DFT results

tetragonal W₂GaSi₃ [No. 99] by r2SCAN → electrons per atom (filled shells, W 5d) 5.3, band centre from the Fermi level (filled shells, W 5d) -2.67 eV, electrons per atom (filled shells, Ga 4s) 1.0, band centre from the Fermi level (filled shells, Ga 4s) -6.66 eV, electrons per atom (filled shells, Ga 4p) 2.2, band centre from the Fermi level (filled shells, Ga 4p) -4.30 eV
USiO4 [I41/amd] by r²SCAN+U → density 7.14 g/cm³, energy above competing phases -12 meV/atom; vs lab value: density = 7.155 g/cm³ (coffinite (zircon type), 298 K, X-ray diffraction)